Simulation summary

Q: What does DFT-r2SCAN give for trigonal V$_3$Ni$_4$Ga$_2$ (space group P$\bar{3}$m1, #164)?
A: The DOS at E$_F$ is 0.48 per eV per atom.

Q: What does DFT-r2SCAN give for hexagonal YRh$_3$Zn$_2$ (space group P6/mmm, #191)?
A: The DOS at E$_F$ is 0.57 per eV per atom.

Task: estimate the DFT-r2SCAN result for cubic MoMnRhSi (space group F$\bar{4}$3m, #216).
Answer: DOS at E$_F$ 0.31 per eV per atom

Q: What does DFT-r2SCAN give for orthorhombic Mn$_2$Ni$_5$Ge (space group Pbam, #55)?
A: The DOS at E$_F$ is 0.37 per eV per atom.

Q: What does DFT-r2SCAN give for Sc6Co5Cu (space group Immm)?
A: The DOS at E$_F$ is 0.40 per eV per atom.

Task: estimate the DFT-r2SCAN result for Ca2ScMn6Si6 (space group I4/mmm).
Answer: DOS at E$_F$ 0.54 per eV per atom

Task: estimate the DFT-r2SCAN result for BaAg (space group Cmcm).
Answer: DOS at E$_F$ 0.75 per eV per atom

Q: What does DFT-r2SCAN give for hexagonal Mg$_2$AuAl (space group P6$_3$/mmc, #194)?
A: The DOS at E$_F$ is 0.24 per eV per atom.

Q: What does DFT-r2SCAN give for RhPd3Ge2 (space group Pmc21)?
A: The DOS at E$_F$ is 0.26 per eV per atom.

Task: estimate the DFT-r2SCAN result for ZrNiIr2 (space group P4/mmm).
Answer: DOS at E$_F$ 0.70 per eV per atom

Q: What does DFT-r2SCAN give for hexagonal SnVSe$_2$ (space group P$\bar{6}$m2, #187)?
A: The DOS at E$_F$ is 0.35 per eV per atom.

Task: estimate the DFT-r2SCAN result for IrCuIn4 (space group P4/mmm).
Answer: DOS at E$_F$ 0.46 per eV per atom